Simulation summary

When Zn2SnGeP4 (I-4) is calculated with HSE06, the volume is 21.4 Å³/atom.
When SrLaFeSnO6 (Pc) is calculated with r2SCAN+U, the volume is 12.8 Å³/atom.
When F vacancy in Ba2InO3F (P4/nmm) is calculated with r2SCAN with HSE06 band edges (remark: further charges may be stable), the unpaired electrons (charge +1) is 0.00, the unpaired electrons (charge 0) is 1 and the unpaired electrons (charge -1) is 0.00.
We ran r2SCAN+U on K3Sr2WO6 (P-1) and found that its site moments (W) is 0.45 μB.